First-principles data

## NaMoO₂ (sodium molybdenum oxide) (P6₃/mmc, hexagonal)
r2SCAN+U results
unit cell volume (Z = 2): 94.56 Å³

## TiPd₃Al₂ intermetallic (P-3m1, trigonal)
PET-OMat-S (machine-learned potential) results
unit cell volume: 90.33 Å³
number of formula units Z: 1

## Al5AsSb4 (I-4m2)
PET-OMAD-S (machine-learned potential) results
unit cell volume: 556.0 Å³
number of formula units Z: 2

## MgScGaO₄ (magnesium scandium gallium oxide) (R3m, rhombohedral)
SevenNet-l3i5 (machine-learned potential) results
unit cell volume (hexagonal axes): 243.6 Å³
number of atoms in the cell: 21

## Pb₃STe₂ (P-3m1, trigonal)
N12 results
unit cell volume (Z = 1): 187.2 Å³
volume per atom: 31.20 Å³

## Rb3Au2Br (I4/mmm)
r²SCAN results
unit cell volume (Z = 2): 507.2 Å³
volume per atom: 42.27 Å³

## LiHoSe2 (R-3m)
r²SCAN results
unit cell volume (hexagonal axes): 274.2 Å³
number of atoms in the cell: 12

## molybdenum diphosphide (MoP₂) (Cmc2₁, orthorhombic)
HISS results
unit cell volume (Z = 4): 171.3 Å³